DFT results

* rock-salt silicon carbide (Fm-3m): DFT (LDA) DOS within ~0.2 eV of EF 0.137 states/eV per atom
* gamma-CuTi-type AgZr, under 3 GPa: RPBE DOS within ~0.2 eV of EF 0.575 states/eV per atom, avg. Fermi velocity vF 4.847 10⁵ m/s
* L12 Rh3Ta: DFT (LDA) DOS within ~0.2 eV of EF 0.512 states/eV per atom, avg. Fermi velocity vF 5.491 10⁵ m/s
* AuGaO2 (R-3m): DFT-PBEsol DOS within ~0.2 eV of EF 0.085 states/eV per atom, isotropic shear modulus μ (Hill approximation) 58.08 GPa, isotropic Young's modulus in the Voigt–Reuss–Hill (VRH) scheme 157.0 GPa, stiffness matrix element C11 256.4 GPa, stiffness matrix element C12 103.4 GPa, stiffness matrix element C13 115.0 GPa